Computed values

Task: estimate the r2SCAN+rVV10 result for LaBiS in P4/nmm.
Answer: interband ε_2 at 0.5 eV 14, interband ε_2 at 0.75 eV 12, interband ε_2 at 1 eV 5.1, interband ε_2 at 1.25 eV 3.7, interband ε_2 at 1.5 eV 3.3 and interband ε_2 at 2 eV 5.6

Task: estimate the r2SCAN+U result for Mn3SbO8 in P63mc.
Answer: unsigned on-site spin magnetic moment (Mn, w/ SOC) 2.97 μB and total spin magnetic moment with spin-orbit coupling 10.00 μB per formula unit

Q: What does r2SCAN give for the neutral Si vacancy (V_Si) in CrB-type calcium monosilicide (Si-rich chemical potentials)?
A: The defect formation energy (no ionic relaxation) is 2.09 eV.

Q: What does r2SCAN+U give for rubidium tetrafluoroferrate(III) in Pbcm?
A: The electron density-of-states effective mass is 38 mₑ, the effective density of states for electrons at T = 300 K is 5.8e+21 per cm³, the separation between the lowest conduction band and the next one of the same spin is 0.00 eV, the effective hole mass is 11 mₑ, the density-of-states mass m_d* for holes is 19 mₑ and the effective valence band density of states (300 K) is 2.1e+21 per cm³.